Within r2SCAN, hexagonal Hf3Zr7Ga3Sb3 (P-62m) is found to have a volume of the conventional unit cell (16 atoms) of 337.4 Å³. Within r2SCAN, perovskite terbium scandate is found to have a volume of the unit cell of 246.2 Å³ and a number of formula units Z of 4. Within MACE-MPA-0 (machine-learned potential), rhombohedral CsCuCl2 (R-3m) is found to have a cell volume (hexagonal axes, 12 atoms) of 544.4 Å³ and a volume per atom of 45.37 Å³. In2NAs (P3m1) was studied in PBEsol, where its unit cell volume equals 84.90 Å³ and its number of formula units Z equals 1.